Simulation summary

With DFT-r2SCAN, we obtain for Ta2Cr2C3 (R-3m, No. 166) a cell volume (hexagonal axes, Z = 3) of 235.2 Å³.
With EAM (force field), we obtain for ZrPt4Au4 (I4/mmm, No. 139) a cell volume (18 atoms) of 306.8 Å³ and a volume per atom of 17.04 Å³.
Calculations on sodium antimonite (C2/c, No. 15) with DFT-r2SCAN yield a cell volume of 247.2 Å³, a number of atoms in the cell of 16 and a volume per atom of 15.45 Å³.
Calculations on CuI (P4/nmm) with optB86b-vdW yield a cell volume (Z = 2) of 104.8 Å³ and a volume per atom of 26.19 Å³.
With DFT-r2SCAN, we obtain for CaC2-type lutetium dicarbide a cell volume of 76.20 Å³ and a number of atoms in the cell of 6.
With DFT-PBE, we obtain for BaCaNb2O6 (Amm2, No. 38) a cell volume (20 atoms) of 270.7 Å³.
With PET-MAD-S 1.6 (machine-learned potential), we obtain for CdZnSSe (R3m, No. 160) a cell volume (hexagonal axes) of 287.4 Å³ and a number of formula units Z of 3.
Calculations on Sn2TeSe2S4 (C2, No. 5) with rVV10 yield a cell volume (Z = 2) of 459.0 Å³.
With RPBE, we obtain for bcc Fe (Im-3m) a cell volume (2 atoms) of 23.61 Å³ and a volume per atom of 11.80 Å³.
Calculations on Ir2CoAl3 (P-3m1, No. 164) with SevenNet-l3i5 (machine-learned potential) yield a cell volume of 78.49 Å³, a number of atoms in the cell of 6 and a volume per atom of 13.08 Å³.
With r²SCAN+rVV10, we obtain for rhombohedral phosphorus a cell volume (hexagonal axes) of 94.98 Å³ and a number of atoms in the cell of 6.
With r²SCAN+D3(BJ), we obtain for NbPtS3Se (Pm, No. 6) a cell volume of 116.4 Å³, a number of formula units Z of 1 and a volume per atom of 19.40 Å³.
Calculations on MgNb3Fe8 (P3m1, No. 156) with DFT-r2SCAN yield a cell volume (Z = 1) of 163.7 Å³ and a volume per atom of 13.64 Å³.
Calculations on Sb4SiSe8 (F-43m, No. 216) with DFT-PBEsol yield a cell volume (52 atoms) of 1480 Å³.
Calculations on Li2TaNb5O16 (P1, No. 1) with DFT-PBEsol yield a cell volume (24 atoms) of 274.0 Å³.
Calculations on LiTaIrAl (F-43m, No. 216) with DFT (LDA) yield a cell volume (Z = 4) of 223.0 Å³.
With PET-OMat-S (machine-learned potential), we obtain for Sn4Ge7Si (P3m1, No. 156) a cell volume (12 atoms) of 331.6 Å³.
Calculations on RbNaHfTeO6 (F-43m, No. 216) with r²SCAN+rVV10 yield a cell volume of 509.6 Å³ and a number of formula units Z of 4.
Calculations on Pb4Sn4Se2Te5S (C2/m) with DFT-r2SCAN yield a cell volume of 1001 Å³ and a number of formula units Z of 2.
Calculations on K2Na2OSe (P4mm, No. 99) with DFT-HSE06 yield a cell volume (6 atoms) of 135.7 Å³.
With DFT-PBEsol, we obtain for K2PdSe2 (Cmc2_1, No. 36) a cell volume (Z = 4) of 545.1 Å³.
With DFT-PBEsol, we obtain for Lu2ZrIn (P4/mmm, No. 123) a cell volume (4 atoms) of 97.77 Å³ and a volume per atom of 24.44 Å³.
Calculations on CaYCuTeS2 (Cmcm, No. 63) with DFT-r2SCAN yield a cell volume of 587.8 Å³ and a number of atoms in the cell of 24.
With DFT-PBEsol, we obtain for AgIn (Pnma) a cell volume (Z = 4) of 161.7 Å³ and a volume per atom of 20.22 Å³.
With SevenNet-l3i5 (machine-learned potential), we obtain for Hg2SSe (P63mc) a cell volume of 231.8 Å³ and a number of formula units Z of 2.
With r²SCAN+U, we obtain for NaVCl3 (Cmcm) a cell volume (20 atoms) of 501.6 Å³ and a volume per atom of 25.08 Å³.
With MACE-MPA-0 (machine-learned potential), we obtain for CrHfCN (Fdd2, No. 43) a cell volume (Z = 8) of 331.6 Å³.
Calculations on Na2MgCo3O8 (C2/m, No. 12) with r²SCAN+U yield a cell volume of 308.0 Å³ and a number of formula units Z of 2.
With DFT-r2SCAN, we obtain for Hf2Ti2Cu3 (P6/mmm, No. 191) a cell volume (Z = 1) of 109.5 Å³.
With DFT-r2SCAN, we obtain for Dy3GaO6 (Cmc2_1, No. 36) a cell volume of 527.6 Å³ and a number of atoms in the cell of 40.
Calculations on Li2MnHfS4 (P2/m, No. 10) with DFT-r2SCAN yield a cell volume (Z = 1) of 141.6 Å³.
With DFT-r2SCAN, we obtain for Cu4P4As3N5 (P1, No. 1) a cell volume (16 atoms) of 218.8 Å³.